We ran r²SCAN+rVV10 on ordered AlSb₀.₅As₀.₅ [P4̄m2] and found that its coefficient of thermal expansion (CTE) in the a direction at 300 K is 4.8 ×10⁻⁶ K⁻¹, its coefficient of linear thermal expansion (CLTE) parallel to b at 300 K is 4.8 ×10⁻⁶ K⁻¹ and its c-axis CTE at 300 K is 4.1 ×10⁻⁶ K⁻¹.